DFT results

Crystal, Symmetry, System, Method, Result
AgAuP4, No. 65, -, hybrid DFT (HSE06), computed band gap with spin-orbit coupling 0.00 eV
Hf2Ni6Pt, No. 12, -, DFT (r2SCAN), computed band gap with spin-orbit coupling 0.00 eV
ScTeSe, Cmcm, -, hybrid DFT (HSE06), computed band gap with spin-orbit coupling 0.00 eV
Na8CmSi6O18, R-3m, -, DFT (r2SCAN), computed band gap with spin-orbit coupling 0.12 eV
V4SnSiC2, No. 187, -, DFT (r2SCAN), computed band gap with spin-orbit coupling 0.00 eV
ScRuIrSi, No. 216, -, DFT (r2SCAN), computed band gap with spin-orbit coupling 0.00 eV
MnAg4Au5, P4/mmm, -, DFT (r2SCAN), computed band gap with spin-orbit coupling 0.00 eV
Li3Ba2GaBi4, No. 115, -, hybrid DFT (HSE06), computed band gap with spin-orbit coupling 0.00 eV
Sr0.486Ba0.514O2, No. 139, chemically disordered alloy, hybrid DFT (HSE06), computed band gap with spin-orbit coupling 4.42 eV; computed gap bowing -0.76 eV
HfTi2PdN, No. 123, -, DFT (r2SCAN), computed band gap with spin-orbit coupling 0.00 eV
La2In3Bi3, No. 47, -, hybrid DFT (HSE06), computed band gap with spin-orbit coupling 0.00 eV
Bi3TiO7, No. 20, -, DFT (r2SCAN), computed band gap with spin-orbit coupling 0.00 eV